* Li<sub>2</sub>BaMnV<sub>2</sub>O<sub>8</sub> in P-3, at T = 300 K: r²SCAN+U lattice thermal conductivity (a) 3.3 W/(m K), lattice thermal conductivity (b) 3.3 W/(m K), lattice thermal conductivity (c) 2.8 W/(m K)
* CrAsO4 in Pnma, at 300 K: r²SCAN+U lattice thermal conductivity (a) 17 W/(m K), lattice thermal conductivity (b) 19 W/(m K), lattice thermal conductivity (c) 17 W/(m K)
* 3R-MoSeS in R3m, at T = 600 K: r²SCAN+rVV10 lattice thermal conductivity 23 W/(m K), isotopically pure lattice thermal conductivity 24 W/(m K), lattice thermal conductivity in 100 nm grains 13 W/(m K), lattice thermal diffusivity 11 mm²/s, isochoric heat capacity 2.08 MJ/(m³ K), heat capacity weighted anharmonic linewidth percent of frequency 0.55
* Cu<sub>2</sub>HgGeSe<sub>3</sub>S in Cm, at T = 300 K: DFT (r2SCAN) lattice thermal conductivity 1.6 W/(m K), isotopically pure lattice thermal conductivity 1.6 W/(m K), lattice thermal conductivity in 100 nm grains 0.93 W/(m K), lattice thermal diffusivity 0.91 mm²/s, isochoric heat capacity 1.76 MJ/(m³ K), heat capacity weighted anharmonic linewidth percent of frequency 4.4